First-principles data

Task: estimate the r2SCAN result for orthorhombic Lu₂TiO₅ (Pnma).
Answer: density 7.76 g/cm³, energy above competing phases -4 meV/atom and cohesive energy 7.14 eV/atom

Q: What does r2SCAN give for LiPd2H2 (I4/mmm)?
A: The density is 7.57 g/cm³, the energy above competing phases is 38 meV/atom and the states at Fermi level is 0.17 per eV per atom.

Task: estimate the r2SCAN result for monoclinic Ba₃WO₆ (P2₁/c).
Answer: density 6.77 g/cm³ and cohesive energy 6.03 eV/atom

Q: What does r2SCAN give for trigonal PbLaSbO₆ (P312)?
A: The density is 6.98 g/cm³, the energy above competing phases is 6 meV/atom and the cohesive energy is 4.96 eV/atom.

Q: What does r2SCAN give for orthorhombic Mn₄AlB₄ (Immm)?
A: The density is 5.85 g/cm³, the cohesive energy is 4.98 eV/atom and the states at Fermi level is 0.405 per eV per atom.

Task: estimate the r2SCAN result for Pb2IF3 (C2).
Answer: density 7.32 g/cm³ and cohesive energy 3.68 eV/atom

Task: estimate the rev-vdW-DF2 result for rhombohedral (NO₂)H₃F₄ (R3).
Answer: density 1.59 g/cm³ and energy above competing phases 30 meV/atom

Q: What does r2SCAN give for ZrCrGe (Pnma)?
A: The density is 6.93 g/cm³, the cohesive energy is 4.93 eV/atom and the states at Fermi level is 0.60 per eV per atom.